compound & symmetry & theory & remark & result \\
\hline
U2N2Se & #164 & r2SCAN & other calculations of this phase find no net moment & net moment per formula unit 4.0 μB \\
KLaCr2O8 & #14 & r2SCANh & - & total spin moment per formula unit 0.00 μB \\
Gd2CuPtAl8Ge4 & #12 & HSE06 & another spin order may be lower & net magnetic moment 14.28 μB per formula unit \\
SrPbMoO5 & C2/m & r2SCAN & - & magnetic moment 0.00 μB/formula unit \\
CsVTcO5 & #11 & r2SCAN+U & - & total magnetic moment per formula unit 0.00 μB \\
antiperovskite Ni3CdC & - & PBEsol & - & net magnetic moment 0.00 μB per formula unit \\
La4IrO7 & #12 & r2SCAN & the magnetic order is undecided & net moment 0.33 μB/formula unit \\
zincblende indium phosphide & #216 & r2SCAN+rVV10 & - & net magnetic moment 0.00 μB per formula unit \\
Fe5Ni & #65 & r2SCAN & - & total spin moment per formula unit 14.69 μB \\
Nb3Mo3SnGe & R3 & r2SCAN & - & total magnetic moment 0.00 μB/formula unit \\
FeRh4Si2 & #166 & PBEsol & - & total magnetic moment per formula unit 4.06 μB \\
LiNbN2 & #11 & r2SCAN+rVV10 & - & total magnetic moment per formula unit 0.00 μB \\
Ba3O2 & #129 & r2SCAN+rVV10 & the magnetic order is undecided & net magnetic moment 0.16 μB per formula unit \\
Zn2HfSnW2O12 & P21212 & r2SCANh & - & net magnetic moment 0.00 μB per formula unit \\
AgRhO2 & #194 & r2SCAN+rVV10 & - & magnetic moment 0.00 μB per formula unit \\
Ba4Ir2O9 & #164 & LDA & - & magnetic moment per formula unit 3.28 μB \\
CrHfTiO7 & P-3 & r2SCAN+rVV10 & - & total spin moment 0.00 μB per formula unit \\
GaAl7N8 & #8 & r2SCAN & - & magnetic moment per formula unit 0.00 μB \\
CoNi3 & I4/mmm & PBEsol+SOC & - & net magnetic moment 3.52 μB per formula unit \\
Na2FeTeO6 & #5 & r2SCAN+U & - & net magnetic moment 3.0 μB/formula unit \\
Ba3PdAu2Al9 & P4/nmm & r2SCAN & - & total magnetic moment 0.00 μB per formula unit \\
AgFe2F8 & #12 & r2SCAN+U & - & net magnetic moment 0.00 μB per formula unit \\
LiNi2Al4 & #166 & r2SCAN & - & magnetic moment 0.00 μB per formula unit \\
Cs8VAs14O3F & #1 & r2SCAN+rVV10 & - & magnetic moment 0.00 μB per formula unit \\